Simulation summary

Eu2Hf2O7 pyrochlore; r2SCAN; distance to the convex hull: 0.0 meV/atom; cohesive energy (E_coh): 6.92 eV atom⁻¹; D_calc: 8.70 g/cm3; formation energy E_f calculated with spin–orbit coupling (SOC): -3.568 eV atom⁻¹